DFT results

r²SCAN+rVV10 with HSE06 band edges gives In on the Cd site (In_Cd) in RbCdCl3 (Pnma, #62) (remark: further charges may be stable) a zero-phonon transition energy for hole capture by the q = -1 defect of 3.57 eV, a dFC (hole capture, initial charge state -1) of 1.22 eV, a mean phonon energy of the q → q + 1 hole-capture transition with q = -1 of 20 meV, a Huang–Rhys factor (lower bound) for hole capture in the -1 charge state of 62.0, a classical activation energy for non-radiative capture of a hole by the defect with charge -1 of 1.14 eV and a PL peak position for radiative hole capture by the -1 charge state of 2.35 eV.